* CsHg₂UI₆ (R3̄, No. 148): r2SCAN+U shifted to the HSE06 gap computed onset energy in excess of the band gap Eg 0.02 eV, direct absorption edge (α = 10 μm⁻¹) 1.92 eV, absorption coefficient at 589 nm from direct transitions 13 per μm, ideal solar cell efficiency for a 0.5 μm thick absorber with direct absorption only 28.1 %
* BiCuOSe (P4/nmm), N on O's site, in the growth that favours it most: r2SCAN with HSE06 band edges formation energy for EF in the middle of the band gap 1.87 eV
* SrNi₂Ti₂O₇ (Fmm2, No. 42): hybrid DFT (HSE06) largest sphere-integrated Ni moment magnitude 1.67 μ_B
* Ba₂MgH₆ (P3̄m1, No. 164), electrons in the conduction band: r2SCAN+SOC Seebeck coefficient at 300 K and a carrier concentration of 1e+18 cm⁻³ -477 μV K⁻¹, Seebeck coefficient at 300 K and a carrier concentration of 1e+19 cm⁻³ -284 μV K⁻¹, Seebeck coefficient at 300 K and a carrier concentration of 1e+20 cm⁻³ -124 μV K⁻¹, Seebeck coefficient at 300 K and a carrier concentration of 1e+21 cm⁻³ -56 μV K⁻¹